First-principles data

| compound | space group | case | functional | remark | result |
|---|---|---|---|---|---|
| Au7Si | Fm-3m | - | GGA-PBEsol | - | frequency of the lowest Γ-point optical mode (negative values denote imaginary frequencies) -43.44 cm-1 |
| nickel tantalum oxide (NiTaO4) | I41md, No. 109 | (110) slab, 7.0 Å thick | GGA-PBEsol | - | surface ionization potential (IP) 7.01 eV |
| lithium hexafluoroantimonate(V) | R-3, No. 148 | (0001) slab, top layer a half layer of Li, then 3 F | r²SCAN | - | specific surface energy 0.34 J/m2 |
| Cs3RbK2BiAs | P3m1 | 2 + 2 superlattice | HSE | - | ρ_calc 3.611 g/cm^3; mean NN distance 3.705 angstrom; cell parameter a 6.181 angstrom; lattice parameter c 23.53 angstrom; average nearest-neighbor distance around Bi (CN = 11) 3.953 angstrom; average nearest-neighbor distance around As (CN = 11) 3.862 angstrom |
| As2La6PSe3 | C2/m, No. 12 | - | r2SCAN+rVV10 | - | average Bader volume per La atom 23.1 Å^3; average Bader volume per As atom 34.5 Å^3; average Bader volume per P atom 32.6 Å^3; average Bader volume per Se atom 33.9 Å^3 |
| thallium terbium erbium selenide (Tl3Tb2ErSe6) | C2/m, No. 12 | - | r2SCAN+rVV10 | - | density-of-states mass of conduction electrons 3.2 m_0; effective density of states in the conduction band at 300 K 1.5e+20 cm⁻³; energy offset of the second conduction band from the first 0.02 eV; effective mass of a hole (m*h) 0.28 m_0; hole density-of-states effective mass 0.30 m_0; valence band effective density of states Nv at 300 K 4.2e+18 cm⁻³ |
| CFKMnO3 | P-6c2, No. 188 | - | r2SCAN+U | - | square root of the c-axis mean-square displacement (MSD) of K at 298 K 0.112 angstrom; root-mean-square displacement of potassium perpendicular to the c axis at 298 K 0.141 angstrom; square root of the c-axis mean-square displacement (MSD) of Mn at 298 K 0.091 angstrom; root-mean-square displacement of manganese perpendicular to the c axis at 298 K 0.117 angstrom; square root of the c-axis mean-square displacement (MSD) of C at 298 K 0.111 angstrom; root-mean-square displacement of carbon perpendicular to the c axis at 298 K 0.095 angstrom |
| CN6O | Pnma, No. 62 | - | HSE06+D3(BJ) | - | computed direct gap Eg,dir 5.198 eV |
| Fe2O8P2Zn | C2/c, No. 15 | - | r2SCAN+U | - | heat of formation -2.14 eV/atom |
| Ba3Cu2K2S10Sb2 | C2/m, No. 12 | - | r2SCAN and r2SCAN+rVV10 | - | total (electronic + ionic) dielectric constant 13.0 |
| yttrium ruthenium silicide (YRuSi) | Pnma, No. 62 | - | r²SCAN | - | cell volume per atom 17.9 A^3/atom |
| intermetallic BaSc4Zn5 | P4/mmm, No. 123 | - | r²SCAN | - | real part ε1 of the complex permittivity for 633 nm light -0.58; ε″(633 nm) 16 |
| calcium thiogallate | Cccm, No. 66 | - | r2SCAN shifted to the HSE06 gap | - | refractive index na at 589 nm 2.47; b-axis refractive index at 589 nm 2.29; nc(589 nm) 2.29 |
| intermetallic BaSrCa2Zn | P4/mmm, No. 123 | - | r²SCAN | - | L* value 78; a* 1; b* (CIELAB color) -2; CIELAB chroma 2 |
| Bi2Ge0.75Mn0.25Te4 | R-3m, No. 166 | random-alloy phase | r2SCAN+rVV10 | - | mean absolute spin magnetic moment within Mn atomic spheres 4.45 Bohr magnetons |
| potassium sodium plutonium oxide (K2NaPu3O12) | R-3m, No. 166 | - | r2SCAN+U | - | minimum Pu–O interatomic distance 1.79 angstrom; minimum K–O interatomic distance 2.71 angstrom; minimum Na–O interatomic distance 2.86 angstrom |
| β-AlGaO3/β-Al1.5Ga0.5O3 heterostructure, (−201) orientation, at the in-plane lattice constant of β-AlGaO3 | - | - | a dielectric-dependent hybrid + spin-orbit coupling | - | electron barrier from β-AlGaO3 into β-Al1.5Ga0.5O3 0.396 eV; computed band gap Eg of β-AlGaO3 6.33 eV; computed band gap Eg of β-Al1.5Ga0.5O3 6.93 eV |
| Pm-3m SrHg(100) on a Fm-3m NaCl(100) substrate | - | - | r2SCAN+rVV10 with HSE06 band edges | this method failed a lab check: a barrier's change between two metals on one substrate | n-type SBH 0.714 eV; p-type SBH 5.97 eV |
| magnesium zinc selenide (Mg4ZnSe5) | R3m, No. 160 | - | AMSET without the carriers' screening of phonons (r2SCAN's bands fitted to HSE06's, with spin-orbit coupling) | - | relative contribution of polar optical phonons to hole scattering in the pure crystal at 900 K 90 %; p-type power factor anisotropy at 900 K (AMSET, best-axis peak over worst-axis value at the same doping) 6.3; maximum p-type power factor along the best axis at 900 K from AMSET 5.1 μW/(cm K²); p-type conductivity at p = 10¹⁹ cm⁻³ and 900 K (AMSET) 3 S/cm; μh (p = 10¹⁹ cm⁻³, 900 K, AMSET) 2 cm² V⁻¹ s⁻¹ |
| intermetallic ZrCu4Zn | F-43m, No. 216 | - | r²SCAN | - | phonon energy ħω below which 50% of the resistivity ρ(77 K) arises 14 meV |
| Cd2Hg2SeTe3 | R3m | - | Stillinger-Weber (force field) | - | compression modulus 45 GPa |
| Ag2CdSe2SiTe2 | C2, No. 5 | - | r2SCAN+rVV10 and r2SCAN | signs depend on the cell's orientation | e14 -0.11 C/m²; e16 0.17 C/m²; e21 0.14 C/m²; e22 0.00 C/m²; e23 -0.17 C/m²; e25 -0.11 C/m² |
| Na3ReO5 | P3121 | - | r²SCAN | - | density-of-states mass of conduction electrons 11 m_0; effective density of states in the conduction band at 300 K 9.3e+20 cm⁻³; energy offset of the second conduction band from the first 0.02 eV; effective mass of a hole (m*h) 27 m_0; hole density-of-states effective mass 27 m_0; valence band effective density of states Nv at 300 K 3.6e+21 cm⁻³ |
| RbKIrF6 | P312 | - | HSE | - | computed VBM–CBM gap 2.26 eV |